Computed values

Task: estimate the r2SCAN result for Hf2ZrC2N (space group No. 156).
Answer: unit cell volume 74.35 Å³, number of atoms in the cell 6 and volume per atom 12.39 Å³

Task: estimate the HSE06 result for K3GaP2 (space group No. 72).
Answer: volume of the unit cell (24 atoms) 705.8 Å³ and volume per atom 29.41 Å³

Task: estimate the r2SCAN result for LuIrZn4 (space group No. 216).
Answer: unit-cell volume 354.7 Å³ and number of atoms in the cell 24

Task: estimate the PET-MAD-S 1.6 (machine-learned potential) result for Ti4BiSb3 (space group No. 146).
Answer: volume of the unit cell (hexagonal axes, 24 atoms) 486.9 Å³

Task: estimate the r²SCAN+rVV10 result for Pb2MgZn7Sn2O8 (space group P1).
Answer: unit cell volume 312.0 Å³ and number of atoms in the cell 20

Task: estimate the r2SCAN result for InTe2 (space group C2/m) (remark: doubtful: it relaxed to a cell whose proportions differ from the given one's by over 8%).
Answer: unit cell volume 403.9 Å³, number of atoms in the cell 12 and volume per atom 33.66 Å³

Q: What does rev-vdW-DF2 give for BN (space group No. 187)?
A: The unit cell volume is 35.63 Å³ and the number of formula units Z is 2.

Task: estimate the rev-vdW-DF2 result for Ti3S2Se4 (space group No. 164).
Answer: unit cell volume 183.9 Å³ and number of formula units Z 1

Q: What does SCAN give for Ba3PbO4 (space group No. 38)?
A: The volume of the conventional unit cell (Z = 2) is 327.6 Å³.

Task: estimate the r2SCAN result for Sr5O(PO4)3 (space group No. 176).
Answer: volume of the conventional unit cell 605.2 Å³, number of formula units Z 2 and volume per atom 14.41 Å³

Q: What does Tersoff (force field) give for SiO2 (space group P6422)?
A: The conventional cell volume is 128.5 Å³ and the number of atoms in the cell is 9.

Q: What does rev-vdW-DF2 give for Bi2Sb2C3H6Te5Cl2 (space group P-1)?
A: The unit cell volume (Z = 2) is 890.4 Å³ and the volume per atom is 22.26 Å³.

Q: What does r2SCAN give for Pd2Ni2Zn3 (space group No. 166)?
A: The cell volume (hexagonal axes, Z = 3) is 269.1 Å³.

Task: estimate the PBE0 result for Ni (space group Fm-3m).
Answer: volume of the unit cell (4 atoms) 43.20 Å³

Q: What does rev-vdW-DF2 give for L12 YPd3 (space group Pm-3m)?
A: The cell volume (Z = 1) is 69.06 Å³.

Task: estimate the rVV10 result for Ta2TiIr (space group No. 225).
Answer: volume of the unit cell (Z = 4) 267.5 Å³

Task: estimate the r2SCAN result for Cu2GeS3 (space group Imm2).
Answer: cell volume V 219.6 Å³ and number of atoms in the cell 12

Task: estimate the WC result for KNi2Se2 (space group No. 139).
Answer: volume of the unit cell 195.1 Å³ and number of atoms in the cell 10

Q: What does r2SCAN give for Na7Ti16O32 (space group No. 121)?
A: The unit cell volume (110 atoms) is 1275 Å³.

Task: estimate the PBEsol result for Ti2Nb5Mo (space group I4/mmm).
Answer: volume of the unit cell (16 atoms) 270.5 Å³

Task: estimate the r2SCAN result for calcite-type CrBO3.
Answer: cell volume (hexagonal axes) 259.6 Å³, number of atoms in the cell 30 and volume per atom 8.652 Å³

Q: What does SevenNet-l3i5 (machine-learned potential) give for Na2LiSbSe4 (space group I-4)?
A: The cell volume V is 449.0 Å³ and the number of formula units Z is 2.

Q: What does r2SCAN give for La2Cr2B3 (space group P-3m1)?
A: The volume of the conventional unit cell is 128.5 Å³ and the number of formula units Z is 1.

Task: estimate the PET-OMAD-S (machine-learned potential) result for rhombohedral Al4C3 (space group R-3m).
Answer: volume of the unit cell (hexagonal axes, 21 atoms) 241.2 Å³

Q: What does rev-vdW-DF2 give for V5S4Se6 (space group No. 156)?
A: The cell volume is 275.8 Å³ and the number of formula units Z is 1.

Task: estimate the PET-OMat-S (machine-learned potential) result for TaCo2B4 (space group No. 71).
Answer: unit cell volume 119.1 Å³, number of atoms in the cell 14 and volume per atom 8.511 Å³

Q: What does r2SCAN give for Mg2TiNbN4 (space group No. 10)?
A: The unit cell volume is 80.96 Å³ and the number of formula units Z is 1.

Q: What does GAM give for In5Al3P5As3 (space group P3m1)?
A: The conventional cell volume is 406.9 Å³ and the number of formula units Z is 1.

Q: What does r²SCAN+D4 give for GeSbH4Cl3 (space group No. 1)?
A: The conventional cell volume (Z = 1) is 183.7 Å³.

Task: estimate the r²SCAN+U+rVV10 result for MnMoO4 (space group I-4).
Answer: cell volume 326.5 Å³ and number of atoms in the cell 12

Task: estimate the PET-OMAD-S (machine-learned potential) result for CsAgBr2 (space group No. 123).
Answer: volume of the conventional unit cell 141.0 Å³ and number of formula units Z 1

Q: What does HSE06 give for Hf5Ir (space group No. 12)?
A: The unit-cell volume is 251.0 Å³ and the number of atoms in the cell is 12.